DFT results

[DD-r2SCANH with spin-orbit coupling] Mg2ZnTe3 (Cc, monoclinic): calculated electronic band gap = 3.20 eV
[r2SCAN+rVV10] Rb2AuCd (Cmcm, orthorhombic): calculated electronic band gap = 0.00 eV
[HSE06] RbEr2Cu3Se5 (Cmcm, orthorhombic) (remark: 4f levels left out): calculated electronic band gap = 1.98 eV
[HSE06] GeW4Se10 (P-3m1, trigonal), on the lattice of HfW4Se10: calculated electronic band gap = 0.00 eV
[HSE06] Rb2PaCl6 (P-3m1, trigonal): calculated electronic band gap = 3.38 eV
[r2SCAN+D3(BJ)] PSCl (P3m1, trigonal): calculated electronic band gap = 1.28 eV
[HSE06] C10H17BN4O5 (P2_1, monoclinic): calculated electronic band gap = 4.69 eV
[HSE06] NaCoNbSe3 (P2_1/m, monoclinic): calculated electronic band gap = 0.98 eV